Computed values

formula; symmetry; functional; lightness in the CIE L*a*b* color space; a*; CIE 1976 b* coordinate; C* value in CIELAB color space
CaMg₂Cu₄; I4/mmm; r2SCAN; 90; 0.00; 11; 11